r²SCAN gives Au₇Al in Fm3̄m, #225 an energy above hull (E_hull) of 52 meV/atom, an atomization energy per atom of 3.52 eV/atom, a total DOS at the Fermi energy of 0.28 per eV per atom, an unrenormalised electronic heat capacity coefficient of 5.28 mJ/(mol K²), a mass density of 16.94 g/cm3 and a formation energy with SOC of -0.087 eV/atom.